r2SCAN+rVV10 run on Cu(001) on TiN(001) (rock salt structure) finished: separation work = 1.83 J/m2, work of adhesion (capped at twice the metal surface energy) = 1.83 J/m2, contact angle θ = 95 degrees, interfacial distance = 2.34 Å
r2SCAN+rVV10 run on CoSi(110) on a Na2S(110) substrate (remark: this method failed a lab check: work of separation) finished: ideal work of separation (W_sep) = 1.14 J/m2
r2SCAN+rVV10 run on BaO(100) on a TaON(111) substrate finished: ideal work of separation (W_sep) = 0.531 J/m2, shortest film–substrate distance = 2.77 Å, potential step due to the interface dipole = -0.991 eV
r2SCAN+rVV10 run on LaBi(100) on a MgSb2O6(100) substrate (remark: this method failed a lab check: work of separation) finished: ideal work of separation (W_sep) = 2.08 J/m2
r2SCAN+rVV10 run on NiBr2(0001) on a Rb2S3(110) substrate finished: ideal work of separation (W_sep) = 0.234 J/m2, shortest film–substrate distance = 3.49 Å, potential step due to the interface dipole = 1.41 eV
r2SCAN+rVV10 run on Al3Sc(111) on Al2O3(100) (β-gallia structure) (remark: this method failed a lab check: a work of adhesion's change between two substrates) finished: separation work = 0.44 J/m2, work of adhesion (capped at twice the metal surface energy) = 0.44 J/m2, contact angle θ = 135 degrees
r2SCAN+rVV10 run on Fddd TiGe2(001) on P42/mnm MoO2(101) finished: ideal work of separation (W_sep) = 2.15 J/m2, shortest film–substrate distance = 2.06 Å
r2SCAN+rVV10 run on P42/mnm SnO2(110) on Fm-3m CdO(100) finished: ideal work of separation (W_sep) = 1.72 J/m2, shortest film–substrate distance = 2.06 Å, potential step due to the interface dipole = 3.19 eV
r2SCAN+rVV10 run on Li(110) on a CaF2(111) substrate (remark: this method failed a lab check: work of separation) finished: ideal work of separation (W_sep) = 0.37 J/m2
r2SCAN+rVV10 run on C(111) (diamond type)–Pb(111) interface (remark: this method failed its lab check) finished: separation work = 0.58 J/m2, work of adhesion (capped at twice the metal surface energy) = 0.58 J/m2, contact angle θ = 76 degrees; vs experimental value: Pb on C (graphite): work of adhesion 0.075 J/m² (liquid metal, contact angle)
r2SCAN+rVV10 run on Ir(001) on TiO2(101) (anatase structure) (remark: this method failed a lab check: a work of adhesion's change between two substrates) finished: separation work = 1.39 J/m2, work of adhesion (capped at twice the metal surface energy) = 1.39 J/m2, contact angle θ = 128 degrees
r2SCAN+rVV10 run on RuSb2(110) on a CdZnTe2(100) [zincblende (110)] substrate finished: ideal work of separation (W_sep) = 0.50 J/m2, shortest film–substrate distance = 2.93 Å, potential step due to the interface dipole = -0.40 eV
r2SCAN+rVV10 run on I4/mmm TiH2(101) on P63/mmc AlTi4N3(0001) finished: ideal work of separation (W_sep) = 3.62 J/m2, shortest film–substrate distance = 1.87 Å, contact potential across the interface = -0.71 eV
r2SCAN+rVV10 run on LaCrO3(100) on an AlAs(110) substrate finished: ideal work of separation (W_sep) = 1.93 J/m2, shortest film–substrate distance = 1.81 Å, potential step due to the interface dipole = -2.00 eV
r2SCAN+rVV10 run on KCl(110) on a La2Zr2O7(110) substrate finished: ideal work of separation (W_sep) = 0.472 J/m2, shortest film–substrate distance = 2.59 Å, potential step due to the interface dipole = -0.175 eV
r2SCAN+rVV10 run on rhombohedral MoS2(0001) on a CdAs2(100) substrate finished: ideal work of separation (W_sep) = 0.325 J/m2, shortest film–substrate distance = 2.76 Å, potential step due to the interface dipole = 0.252 eV
r2SCAN+rVV10 run on ζ-Fe2N-structured V2C(111)–Au(001) interface finished: separation work = 3.08 J/m2, work of adhesion (capped at twice the metal surface energy) = 2.79 J/m2, contact angle θ = 0 degrees, interfacial distance = 1.24 Å
r2SCAN+rVV10 run on Co2Si(101) on a Ru(10-10) substrate, coincidence cell 4 finished: ideal work of separation (W_sep) = 5.46 J/m2, shortest film–substrate distance = 2.22 Å, contact potential across the interface = 0.0801 eV
r2SCAN+rVV10 run on BiOF(001) on a Ca2Si(001) substrate finished: ideal work of separation (W_sep) = 1.35 J/m2, shortest film–substrate distance = 2.16 Å, potential step due to the interface dipole = 0.80 eV
r2SCAN+rVV10 run on P63/mcm Ti5Si3(0001) on P42/nmc ZrO2(101) (remark: this method failed a lab check: work of separation) finished: ideal work of separation (W_sep) = 2.04 J/m2
r2SCAN+rVV10 run on P21/m Nb2Se3(10-1) on I41/amd SrCu2O2(100) (remark: this method failed a lab check: work of separation) finished: ideal work of separation (W_sep) = 0.74 J/m2
r2SCAN+rVV10 run on AgGaS2(101) on a MgO(100) substrate finished: ideal work of separation (W_sep) = 0.662 J/m2, shortest film–substrate distance = 1.96 Å, potential step due to the interface dipole = 2.67 eV
r2SCAN+rVV10 run on Ge2As2Te5(0001) on a BaS3(100) substrate finished: ideal work of separation (W_sep) = 0.381 J/m2, shortest film–substrate distance = 3.21 Å, potential step due to the interface dipole = 0.0513 eV
r2SCAN+rVV10 run on Mo2N(001) on an Au(100) substrate finished: ideal work of separation (W_sep) = 2.85 J/m2, shortest film–substrate distance = 2.42 Å, contact potential across the interface = -1.40 eV
r2SCAN+rVV10 run on AgBr(110) on a GaAs(110) substrate, coincidence cell 2 finished: ideal work of separation (W_sep) = 0.975 J/m2, shortest film–substrate distance = 2.48 Å, potential step due to the interface dipole = 0.388 eV
r2SCAN+rVV10 run on FePt(100) on a Pt2Ge(10-10) substrate finished: ideal work of separation (W_sep) = 3.68 J/m2, shortest film–substrate distance = 2.38 Å, contact potential across the interface = -0.0853 eV
r2SCAN+rVV10 run on TiAlN2(001) [rock salt (100)] on a NdSe(100) substrate finished: ideal work of separation (W_sep) = 1.33 J/m2, shortest film–substrate distance = 2.71 Å, contact potential across the interface = -0.92 eV
r2SCAN+rVV10 run on BaPd(010) on a V8N(100) substrate finished: ideal work of separation (W_sep) = 1.93 J/m2, shortest film–substrate distance = 2.42 Å, contact potential across the interface = -2.72 eV
r2SCAN+rVV10 run on P63/mmc AuSn(10-11) on Fm-3m HfO2(111) (remark: this method failed a lab check: work of separation) finished: ideal work of separation (W_sep) = 0.58 J/m2
r2SCAN+rVV10 run on Ir(110) on a V3Si(110) substrate finished: ideal work of separation (W_sep) = 7.63 J/m2, shortest film–substrate distance = 2.37 Å, contact potential across the interface = 1.19 eV
r2SCAN+rVV10 run on SrMg(111) on a Ca2GeO4(010) substrate (remark: this method failed a lab check: work of separation) finished: ideal work of separation (W_sep) = 1.19 J/m2
r2SCAN+rVV10 run on LiGa(100) on an AlN(10-10) substrate (remark: this method failed a lab check: work of separation) finished: ideal work of separation (W_sep) = 1.46 J/m2